First-principles data

Task: estimate the r²SCAN result for SnCuPF (P4/mmm, tetragonal).
Answer: unit-cell volume 68.71 Å³, number of formula units Z 1 and volume per atom 17.18 Å³

Q: What does LDA give for YNi<sub>2</sub>Si<sub>2</sub> (I4/mmm, tetragonal)?
A: The unit cell volume is 141.7 Å³, the number of atoms in the cell is 10 and the volume per atom is 14.17 Å³.

Task: estimate the r²SCAN result for orthorhombic AgCNS (Pnnm).
Answer: cell volume (Z = 4) 320.6 Å³

Task: estimate the PET-MAD-S 1.6+D3(BJ) (machine-learned potential) result for ZnAl<sub>2</sub>SeTe<sub>3</sub> (P1, triclinic).
Answer: unit cell volume (7 atoms) 200.1 Å³